| Crystal | Symmetry | Theory | Result |
|---|---|---|---|
| NiCuAl2 | P4/mmm | GGA-PBE | unit cell volume (Z = 1) 50.63 Å³ |
| dhcp gold | - | GGA-PBEsol | unit cell volume (4 atoms) 67.86 Å³ |
| Mg3Au | P63/mmc | GGA-PBE | unit cell volume 164.2 Å³; number of atoms in the cell 8; volume per atom 20.53 Å³ |
| 2H-molybdenum(IV) telluride | - | rev-vdW-DF2 | unit cell volume 152.1 Å³; number of formula units Z 2 |
| triclinic nickel(II) metavanadate | - | GGA-PBEsol | unit cell volume (Z = 3) 283.1 Å³ |
| Mn5Fe | C2/m | r²SCAN | unit cell volume 161.0 Å³; number of formula units Z 2; volume per atom 13.42 Å³ |
| Li2CaSi2O6 | R-3 | MACE-MPA-0 (machine-learned potential) | unit cell volume (hexagonal axes) 454.8 Å³; number of formula units Z 3 |
| KNaCuAsS4 | I-4 | r2SCAN+rVV10 | unit cell volume (16 atoms) 360.3 Å³ |
| GaAl3N4 | P3m1 | PET-MAD-S 1.6+D3(BJ) (machine-learned potential) | unit cell volume 84.44 Å³; number of atoms in the cell 8; volume per atom 10.55 Å³ |
| NiTaTe | P21/m | r2SCAN+rVV10 | unit cell volume 236.3 Å³; number of atoms in the cell 12 |
| α-nitrate of potash | Pnma | r²SCAN | unit cell volume 310.4 Å³; number of formula units Z 4 |
| Ga7Ge2 | Cmce | r²SCAN | unit cell volume 1410 Å³; number of formula units Z 8; volume per atom 19.58 Å³ |
| MgY2Ni9 | R3m | r²SCAN | unit cell volume (hexagonal axes) 489.1 Å³; number of formula units Z 3 |
| Mg7Pd3 | P4/mbm | r²SCAN | unit cell volume (Z = 2) 382.2 Å³ |
| LaMnOTe2 | C2/m | r²SCAN | unit cell volume (20 atoms) 468.2 Å³; volume per atom 23.41 Å³ |
| C9H11NO4S | P21 | r2SCAN+rVV10 | unit cell volume 487.8 Å³; number of atoms in the cell 52 |
| NbSbO5 | P4/nmm | GGA-PBEsol | unit cell volume 197.7 Å³; number of atoms in the cell 14 |
| Hf3Sc3Ru4Ga2 | I4/mmm | r2SCAN+SOC | unit cell volume 412.0 Å³; number of formula units Z 2 |
| Ta3CoGe | Pmc21 | GGA-PBE | unit cell volume (10 atoms) 160.5 Å³ |
| Rb2Li2ThTe4 | C2/m | r2SCAN+rVV10 | unit cell volume 615.8 Å³; number of formula units Z 2; volume per atom 34.21 Å³ |
| Rh2CdAu3Zn6 | I4mm | r²SCAN | unit cell volume (Z = 2) 363.0 Å³ |
| Ca2LaCu | P4mm | mBEEF | unit cell volume (4 atoms) 132.1 Å³; volume per atom 33.02 Å³ |
| Rb3Cr2H9 | R3m | r2SCAN+rVV10 | unit cell volume (hexagonal axes, Z = 3) 652.3 Å³; volume per atom 15.53 Å³ |
| BeNi2F9 | P1 | r2SCAN+U | unit cell volume (Z = 1) 124.2 Å³; volume per atom 10.35 Å³ |